First-principles data

EuCdB5O10 [P21/c] by r2SCAN shifted to the HSE06 gap -> lowest photon energy with direct absorption coefficient α_dir ≥ 1 μm⁻¹ 2.81 eV, calculated absorption onset energy minus bandgap 0.03 eV, lowest photon energy with direct absorption coefficient α_dir ≥ 10 μm⁻¹ 2.83 eV, 589 nm absorption coefficient due to k-conserving transitions 0.00 per μm, photovoltaic efficiency limit of a 0.5 μm film from direct optical transitions 6.8 %
amorphous hafnium aluminum zirconium oxide (Hf0.48Al0.4Zr0.12O1.8) by r2SCAN+rVV10 (remark: a learned potential made the glass) -> harmonic phonon specific heat at 500 K 0.446 J/(g K), harmonic phonon specific heat at 600 K 0.464 J/(g K)